First-principles data

- MgP3O9 [Cc]: r2SCAN depth of the other spin channel's band edge below the valence band maximum 0.11 eV, E_CBM(opposite spin) − E_CBM 6.12 eV
- Pd6FeMg [#123], under biaxial strain of +2% in the (001) plane: PBEsol cell parameter a 3.943 angstrom, lattice constant c 7.491 angstrom, density ρ 10.25 g/cm^3, avg. NN distance r_NN 2.697 angstrom, minimum distance from Pd to its nearest neighbors 2.674 angstrom, maximum distance from Pd to its first-shell neighbors 2.788 angstrom
- Y2Pd4CuGa3 [P-4m2]: r2SCAN Y 4d orbital occupancy per atom 1.9, normalized first moment of the occupied Y 4d projected density of states about E_F -2.61 eV, Pd 4d orbital occupancy per atom 9.3, normalized first moment of the occupied Pd 4d projected density of states about E_F -3.65 eV, Cu 3d orbital occupancy per atom 9.7, normalized first moment of the occupied Cu 3d projected density of states about E_F -2.82 eV
- TlC3H2S [#2], holes: r2SCAN+SOC S at carrier concentration 1e+18 cm⁻³ and T = 600 K 713 uV/K, S at carrier concentration 1e+19 cm⁻³ and T = 600 K 515 uV/K, S at carrier concentration 1e+20 cm⁻³ and T = 600 K 317 uV/K, S at carrier concentration 1e+21 cm⁻³ and T = 600 K 124 uV/K
- Fe2SbSe3 [Pm]: r2SCAN formation energy from the elements -0.20 eV per atom
- Ca3P6O6N8 [P-3], electrons: r2SCAN+SOC peak relaxation-time-normalized power factor at room temperature with S at least 100 μV K⁻¹ in absolute value 4.0 ×10¹⁰ W/(m K² s)
- Sr2CrCl6 [P21/c]: r2SCAN+U+rVV10 m_e* (12° from [001]) 15 m_0, electron effective mass along the b axis 30 m_0
- In5Sr3 [#63]: r2SCAN+SOC (remark: The undoped crystal's own electrons and holes change the coefficient by 10 μV/K or more up to 10²¹ per cm³ at 300 K, up to 10²¹ at 600 K and up to 10²¹ at 900 K, and the second set's often at heavier doping and lower temperature too. Those values hang on the overlap, and on giving electrons and holes the same relaxation time. r2SCAN can close a real gap. HSE06 gives these bands no gap) intrinsic Seebeck coefficient along the c axis at room temperature 15 uV/K, intrinsic Seebeck coefficient along the c axis at 600 K 28 uV/K, intrinsic Seebeck coefficient along the c axis at 900 K 38 uV/K
- CoIr8(100) slab [#139], 8.0 Å thick film: r2SCAN avg. NN distance r_NN 2.588 angstrom, extent of the slab's atomic coordinates along the surface normal 6.583 angstrom, minimum interatomic distance 2.546 angstrom
- In3PS3 [#31], calculated at 300 K: r2SCAN+rVV10 median speed of heat-carrying phonons along the lowest-κ direction 1.3 km s⁻¹, median heat-carrier lifetime in the least thermally conductive direction 23 ps
- MgGeF6 [#148]: r2SCAN highest polar longitudinal optical phonon frequency 715 cm^-1
- Os4TaTi5 [#123]: r2SCAN magnetic moment 0.00 Bohr magnetons per atom